First-principles data

Fe₄MnZnO₈ (space group F4̄3m, No. 216), gap: HSE06, wavelength: 589, thickness: 500 by r2SCAN+U with independent particles and HSE06's gap => spread of the onset of absorption between polarisations 0.00 eV, absorption coefficient at 589 nm 0.29 per μm, limiting solar efficiency of a film 500 nm thick 14.1 %, electronic permittivity by independent particles 5.04
WBaS₄ (space group I4₁/a, No. 88), gap: G0W0, wavelength: 589, thickness: 500 by r2SCAN with independent particles and G0W0's gap => spread of the onset of absorption between polarisations 0.27 eV, absorption coefficient at 589 nm 0.00 per μm, limiting solar efficiency of a film 500 nm thick 5.5 %, electronic permittivity by independent particles 5.59, Abbe number 8.1
SnTi₂CaO₆ (space group Pmn2₁, No. 31), gap: G0W0, wavelength: 633, thickness: 500 by r2SCAN with independent particles and G0W0's gap => spread of the onset of absorption between polarisations 0.29 eV, absorption coefficient at 633 nm 0.00 per μm, limiting solar efficiency of a film 500 nm thick 3.9 %, electronic permittivity by independent particles 5.41
Na3Cu3SeS2 (space group Cmcm) by r2SCAN+rVV10 with independent particles and HSE06's gap => spread of the onset of absorption between polarisations 2.60 eV, electronic permittivity by independent particles 6.03, limiting solar efficiency of a film 500 nm thick 31.7 %, absorption coefficient at 589 nm 5.53 per μm